Calculated properties

HgRbSe (Pmm2, orthorhombic) | r2SCAN+rVV10 | formation energy relative to the convex hull 126 meV per atom | cohesive energy of the solid 2.13 eV/atom | mass density 4.79 g/cc | ΔE_f with SOC -0.704 eV/atom
SrMg8Hg16Cd7S32 (I-42m), (102) surface | r2SCAN | surface formation energy 0.47 J/m^2
BeCN2 (I-42d, tetragonal), native N interstitial (N(i)), at the chemical potentials of the host's decomposition phases | r2SCAN with HSE06 band edges | defect formation energy at mid-gap 3.74 eV
GaCa3N3 (P63/m, hexagonal) | HSE06 | calculated band gap 1.86 eV
Fe2CrP3O12 (R-3c, rhombohedral) | r2SCAN+U and HSE06 | centre of the most intense infrared absorption band 894 cm-1 | intensity of the strongest IR band 4655 km/mol | total infrared intensity 20151 km/mol | highest polar longitudinal optical phonon frequency 1291 cm-1
Co4ScP2 (P42/mnm, tetragonal) | r2SCAN | real part of the dielectric function at 633 nm -3.4 | imaginary part of the relative permittivity at 633 nm 20
L10 PdFe (P4/mmm, tetragonal) | r2SCAN | unscreened plasma frequency 6.89 eV | RMS Fermi velocity 6.42 ×10⁵ m/s | interconnect figure of merit ρλ 7.92 ×10⁻¹⁶ Ω m² | smallest principal plasma frequency 6.78 eV | maximum Drude plasma frequency 7.11 eV | product of bulk resistivity and mean free path (ρ_0λ) along the optimal axis 7.70 ×10⁻¹⁶ Ω m²
Ca7Ag3N2 (Cmmm) | r2SCAN | unscreened plasma frequency 3.14 eV | RMS Fermi velocity 3.88 ×10⁵ m/s | interconnect figure of merit ρλ 22.4 ×10⁻¹⁶ Ω m² | smallest principal plasma frequency 2.09 eV | maximum Drude plasma frequency 3.90 eV | product of bulk resistivity and mean free path (ρ_0λ) along the optimal axis 16.3 ×10⁻¹⁶ Ω m²
PtZnMgO4 (Imma, orthorhombic), calculated at 300 K | r2SCAN | phonon thermal conductivity (κ_ph) 35 W/mK | lattice thermal conductivity without isotope scattering 36 W/mK | κ_L at 100 nm grain size 13 W/mK | lattice thermal diffusivity 12 mm²/s | volumetric specific heat at constant volume 2.78 MJ/(m³ K) | anharmonic linewidth/frequency (heat-capacity-weighted, %) 0.83
LaFeNi4 (P-6m2) | r2SCAN | compression modulus 138 GPa
Li3BS3 (Pnma, orthorhombic), Cr at the Li position (Cr(Li)), 8d site (0.17, 0.51, 0.6) | r2SCAN with HSE06 band edges (remark: further charges may be stable) | spectral width of the emission at T = 300 K (h⁺ capture, initial q = 0) 0.48 eV
S_Si substitutional impurity at the NiSi(101)∥Si(111) interface, incorporated dose: 1.95x10^14 at/cm2 | r2SCAN (remark: an idealized interface; this method failed its lab check) | substitutional impurity energy on the silicon site in the bulk region of NiSi, referenced to the principal interface site 2.50 eV
Ba(C2H2O4)(C2O4)·2H2O (C2/c), holes | r2SCAN+SOC (remark: The holes are so heavy that they may hop rather than move in bands, which the calculation assumes) | thermoelectric power (TEP) at 300 K with doping of 1e+18 per cubic centimetre 780 uV/K | thermoelectric power (TEP) at 300 K with doping of 1e+19 per cubic centimetre 582 uV/K | thermoelectric power (TEP) at 300 K with doping of 1e+20 per cubic centimetre 383 uV/K | thermoelectric power (TEP) at 300 K with doping of 1e+21 per cubic centimetre 181 uV/K
Ni2YB2 (C2/c, monoclinic) | r2SCAN | unscreened plasma energy of the conduction electrons 3.44 eV | lowest principal unscreened plasma frequency 2.59 eV | lowest plasmon energy ħω_pl 16.59 eV | plasmonic quality factor −ε_1/ε_2 at 633 nm 0.02 | solar absorptance of an opaque sample 44 % | T_vis of a 10 nm film 29 %
NiCo6Ru (P4/mmm, tetragonal) | r2SCAN | elastic stiffness c13 187.5 GPa | elastic stiffness c33 262.9 GPa | elastic stiffness c44 141.9 GPa | highest spin moment of any atom 2.028 μB | ν (Hill average) 0.322 | longitudinal wave speed c_L in a polycrystal 5.852 km/s
Tl4P2O7 (C2/c, monoclinic) | r2SCAN | formation energy relative to the convex hull 0.0 meV per atom | cohesive energy of the solid 4.50 eV/atom | mass density 6.57 g/cc | ΔE_f with SOC -1.755 eV/atom [expt.: Tl4P2O7 (monoclinic): density = 6.786 g/cm³ (293 K)]
GaAuS2 (Cc, monoclinic) | r2SCAN | centre of the most intense infrared absorption band 369 cm-1 | intensity of the strongest IR band 199 km/mol | total infrared intensity 933 km/mol | highest polar longitudinal optical phonon frequency 401 cm-1
AgPd3Sr2As4 (P-4m2, tetragonal) | r2SCAN | Pd 4d orbital occupancy per atom 9.3 | occupied Pd 4d band centre relative to E_F -3.34 eV | Ag 4d orbital occupancy per atom 9.8 | occupied Ag 4d band centre relative to E_F -4.99 eV | As 4s orbital occupancy per atom 1.7 | occupied As 4s band centre relative to E_F -11.11 eV
ordered SrHf0.75Ti0.25O3 (P-1, triclinic) | HSE06 | calculated electronic band gap E_g with SOC included 4.33 eV
Zr4AuC2Bi (P-6m2) | r2SCAN | D(E_F) with spin-orbit interaction 0.54 per eV per atom
AlNiCoZrY (Pmm2, orthorhombic), 2/2 superlattice | LDA | calculated band gap 0.00 eV
RhNiHfSc (F-43m, cubic) | r2SCAN | unscreened plasma frequency 5.78 eV | RMS Fermi velocity 5.23 ×10⁵ m/s | interconnect figure of merit ρλ 8.02 ×10⁻¹⁶ Ω m²
Rb3OI (P63/mmc) | r2SCAN+SOC | spin splitting of the valence band 0.00 meV | valence-band spin-splitting coefficient α 0.00 eV Å | spin splitting Δ_CB 0.00 meV | spin-splitting coefficient α for conduction electrons 0.00 eV Å
double perovskite WCdSr2O6 (P21/c, monoclinic) | r2SCAN | Cd 4d orbital occupancy per atom 9.9 | occupied Cd 4d band centre relative to the VBM -6.25 eV | W 5d orbital occupancy per atom 3.0 | occupied W 5d band centre relative to the VBM -3.94 eV | O 2p orbital occupancy per atom 5.1 | occupied O 2p band centre relative to the VBM -1.92 eV
In3O4F (Cc, monoclinic) | HSE06 | calculated band gap 2.71 eV
Mg5NbO6 (C2/m) | r2SCAN | unit-cell edge length a 5.255 angstrom | unit-cell parameter b 9.086 angstrom | c-axis length 5.230 angstrom | mass density 4.387 g/cc | average nearest-neighbor distance ⟨d_NN⟩ 2.075 angstrom | lattice angle β of the conventional cell 109.8 degrees
SnAg2BaS2Se2 (C2, monoclinic), I at the Se position (I(Se)), substitution level 1/8 | r2SCAN+SOC (remark: doubtful: it includes the strain energy of another functional's geometry) | substitutional energy 1.08 eV
In2S3 (I41/amd) | r2SCAN shifted to the HSE06 gap | calculated absorption onset energy minus bandgap 0.65 eV | photon energy at which the direct absorption coefficient reaches 10 μm⁻¹ 3.24 eV | 589 nm absorption coefficient due to k-conserving transitions 0.34 per μm | theoretical maximum power conversion efficiency of a 0.5 μm thick solar cell from direct absorption 12.5 %
BaPuB2O6 (R-3, rhombohedral) | r2SCAN | electron effective mass in the ab plane 2.6 mₑ
ZnLa2N2 (I4/mmm) | r2SCAN | DOS near E_F (about ±0.2 eV) 0.344 states/eV per atom | ħω_p (directional average) 4.253 eV | ab-plane unscreened plasma frequency 3.540 eV | intraband plasma energy for polarisation parallel to the c axis 5.404 eV | directionally averaged resistivity–mean free path product 17.63 10⁻¹⁶ Ω m² | bulk resistivity × MFP, basal plane 22.43 10⁻¹⁶ Ω m²
Y4Ni10Ga21 (C2/m) | r2SCAN | maximum ρλ over the transport axes 71.6 ×10⁻¹⁶ Ω m²
GaV6Ti (Amm2, orthorhombic) | r2SCAN | Ga 4p orbital occupancy per atom 2.9 | occupied Ga 4p band centre relative to E_F -2.82 eV